Computed values

Q: What does r²SCAN+rVV10 give for FFr2I [P4/nmm]?
A: The unit cell volume is 345.0 Å³ and the number of formula units Z is 2.

Q: What does r²SCANh give for Na6Ni3O20Sn7 [P-1]?
A: The unit cell volume (Z = 1) is 458.6 Å³.

Task: estimate the HSE result for Nb3Co [Fm-3m].
Answer: volume of the unit cell (Z = 4) 251.5 Å³ and volume per atom 15.72 Å³

Task: estimate the PET-OMat-S+D3(BJ) (machine-learned potential) result for O4SnTi [I-4m2].
Answer: volume of the unit cell 154.6 Å³ and number of formula units Z 2

Task: estimate the HSE12s+SOC result for At2Cs2KNaO [Immm].
Answer: volume of the unit cell (Z = 2) 564.0 Å³ and volume per atom 40.29 Å³

Q: What does GGA-PBE give for AlW3 [R-3m]?
A: The cell volume V (hexagonal axes) is 569.5 Å³ and the number of atoms in the cell is 36.

Q: What does PET-OMAD-S (machine-learned potential) give for MoNb4Ta [Cmmm]?
A: The unit-cell volume (Z = 2) is 205.6 Å³.

Task: estimate the r²SCAN result for Al3BC3 [P-3c1].
Answer: cell volume 478.0 Å³, number of atoms in the cell 42 and volume per atom 11.38 Å³

Task: estimate the r²SCAN result for La4NiN [Cmcm].
Answer: volume of the conventional unit cell (24 atoms) 631.4 Å³

Q: What does PET-OMat-S (machine-learned potential) give for LaMn2Si2 [I4/mmm]?
A: The cell volume is 170.6 Å³ and the number of formula units Z is 2.

Task: estimate the r²SCAN+SOC result for CaGeZn [P-62m].
Answer: volume of the conventional unit cell (9 atoms) 183.1 Å³ and volume per atom 20.35 Å³

Q: What does r²SCAN give for As24Co23PdRh24 [Pm]?
A: The conventional cell volume is 937.4 Å³ and the number of atoms in the cell is 72.